Simulation summary

Ga6IrNi5 (space group C2/m, #12) by r2SCAN → volume 12 Å³ per atom
AlNaS2 (space group I-42d, #122) by PET-OMat-S (machine-learned potential) → volume 23 Å³ per atom
CuS5Sb2Sc (space group Cmc21, #36) by r2SCAN → r2SCAN gap without the coupling 0.99 eV
B2HoIr3 (space group P6/mmm, #191) by r2SCAN → absorption of a small sphere in water (400 to 700 nm) 14 μm²/μm³, absorption of a small sphere in water (700 to 1350 nm) 4.8 μm²/μm³